- monoclinic K2PbCl4 (#12), -0.8% biaxial strain in the (001) plane: hybrid DFT (HSE06) longest center-to-vertex distance in the Cl coordination polyhedron 3.312 Å, lattice strain perpendicular to the (001) planes 0.632 %
- orthorhombic N3Cl (#36), at 4 GPa: HSE06+D3 longest center-to-vertex distance in the Cl coordination polyhedron 1.713 Å, volume change -22.42 %